Calculated properties

BePb2Sn3Te6 (C2/m) by PET-OMat-S (machine-learned potential) => cell volume (Z = 2) 780.9 Å³
Pb₂H₂O₂ClBr (P3m1) by DFT (r2SCAN) => conventional cell volume (8 atoms) 155.9 Å³
Ti₂PtSiGe (Cmmm) by DFT (r2SCAN) => unit cell volume 303.9 Å³, number of atoms in the cell 20, volume per atom 15.19 Å³
YGa (Cmcm) by DFT (r2SCAN) => cell volume (8 atoms) 191.3 Å³
C₅Si₃ (Cm) by DFT (r2SCAN) => unit cell volume (16 atoms) 147.0 Å³, volume per atom 9.187 Å³
chalcopyrite lithium gallium ditelluride by PET-OMAD-S (machine-learned potential) => unit cell volume 468.8 Å³, number of atoms in the cell 16
Li₂Ca₂MgSn₂Te₆ (R3m) by DFT (r2SCAN) => cell volume V (hexagonal axes) 1145 Å³, number of atoms in the cell 39
Hf₂WAl (P4/mmm) by DFT (r2SCAN) => unit cell volume 74.56 Å³, number of formula units Z 1, volume per atom 18.64 Å³
WReO₆ (I4/mmm) by DFT-PBEsol => volume of the unit cell (Z = 2) 217.2 Å³, volume per atom 13.58 Å³
TiSi₃O₈ (P4̄m2) by SevenNet-0 (machine-learned potential) => volume of the unit cell (12 atoms) 228.4 Å³, volume per atom 19.03 Å³
Li₂Ta₂SeTe₃ (P3m1) by DFT (LDA) => conventional cell volume 162.5 Å³, number of formula units Z 1
Ni (P63/mmc) by DFT (LDA) => unit cell volume 40.17 Å³, number of atoms in the cell 4
Ta₇Nb₂Rh₂ (P1̄) by DFT (r2SCAN) => cell volume V 188.4 Å³, number of formula units Z 1, volume per atom 17.13 Å³
elemental selenium (Se) (P3₁21) by r²SCAN+D4 (remark: doubtful: it relaxed to a cell whose proportions differ from the given one's by over 8%) => unit cell volume 82.24 Å³, number of atoms in the cell 3
Y₂SiSe (Cmcm) by r²SCAN+rVV10 => unit cell volume 362.6 Å³, number of atoms in the cell 16, volume per atom 22.66 Å³
La₂(CN₂)NCl (Cmmm) by DFT (r2SCAN) => volume of the conventional unit cell 511.0 Å³, number of formula units Z 4